Simulation summary

CsNiFeF6 in Imma by PBE+U => unit cell volume 580.3 Å³, number of formula units Z 4
NbPt2Se4Te2 in Cm, no. 8 by r2SCAN+rVV10 => unit-cell volume (Z = 2) 428.3 Å³
TiC in P63/mmc, no. 194 by rMS-RPBEl => volume of the conventional unit cell (4 atoms) 43.45 Å³, volume per atom 10.86 Å³
In3GaP4 in P-4m2 by GGA-PBE => cell volume 199.8 Å³, number of atoms in the cell 8
CsCoO2 in I-42d, no. 122 by r2SCAN+U+rVV10 => unit cell volume (16 atoms) 280.2 Å³, volume per atom 17.51 Å³
BiVSe4 in Cm by PET-OMat-S (machine-learned potential) => volume of the conventional unit cell 316.5 Å³, number of atoms in the cell 12
NiGaGe in P4/nmm, no. 129 by GGA-PBEsol => cell volume 86.11 Å³, number of atoms in the cell 6, volume per atom 14.35 Å³
Sr2ZnO3 in Immm, no. 71 by HSE06 hybrid DFT => unit cell volume 180.6 Å³, number of formula units Z 2
FePtPd3Cu3 in Pmm2, no. 25 by r2SCAN meta-GGA => unit cell volume 108.4 Å³, number of atoms in the cell 8
L21 NbRu2Al by GGA-PBE => volume of the conventional unit cell (Z = 4) 236.3 Å³
AcCrRuO6 in C2, no. 5 by r2SCAN+U => conventional cell volume 243.2 Å³, number of formula units Z 2
Ba6SiGeI4 in Fdd2 by SevenNet-0 (machine-learned potential) => unit cell volume 4384 Å³, number of atoms in the cell 96, volume per atom 45.66 Å³
V2CrPt8 in C2/m by r2SCAN meta-GGA => cell volume 325.2 Å³, number of formula units Z 2
BaAg2ZnGe in Imm2, no. 44 by HSE06 hybrid DFT => cell volume 237.3 Å³, number of formula units Z 2
AlBrI2 in Cm, no. 8 by BEEF-vdW => cell volume V (Z = 2) 351.6 Å³, volume per atom 43.95 Å³
Ba2Sc2O5 in Pbam, no. 55 by GGA-PBEsol => cell volume V 275.7 Å³, number of formula units Z 2
KYbSiS4 in P21 by optB86b-vdW => cell volume 334.7 Å³, number of atoms in the cell 14, volume per atom 23.91 Å³
Zr3Pd4 in R-3 by r2SCAN meta-GGA => unit cell volume (hexagonal axes, 42 atoms) 758.5 Å³
CaPbZr2O6 in P4/mmm, no. 123 by GGA-PBEsol => volume of the conventional unit cell 139.5 Å³, number of atoms in the cell 10, volume per atom 13.95 Å³
RbCoFeCl6 in C2, no. 5 by r2SCAN+U+rVV10 => unit cell volume (Z = 2) 493.9 Å³, volume per atom 27.44 Å³
WReS2Te2 in P-6m2 by rev-vdW-DF2 => cell volume V (6 atoms) 127.7 Å³
CaCo2B2N in I4/mmm, no. 139 by r2SCAN meta-GGA => conventional cell volume (12 atoms) 124.2 Å³
Y2NiPtC in P4/mmm by MACE-MPA-0 (machine-learned potential) => volume of the unit cell 89.51 Å³, number of atoms in the cell 5, volume per atom 17.90 Å³
V7Mn5C4 in P4/mmm, no. 123 by GGA-PBEsol => conventional cell volume 162.9 Å³, number of atoms in the cell 16